compound  space group  theory  TCR at 300 K [% per K]  ρ(77 K) [μΩ cm]  8 nm wire resistivity at 300 K along the best of three axes [μΩ cm]  current-weighted electron mean free path at 300 K [nm]  τ_Drude (300 K) [fs]  electronic thermal conductivity from the Wiedemann–Franz law at 300 K [W m-1 K-1]
YHf2N3  P-3m1  r²SCAN  0.43  1.6  28  7.1  6.9  48
Li3Hg  Fm-3m  r²SCAN  0.36  4.0  32  5.2  5.1  36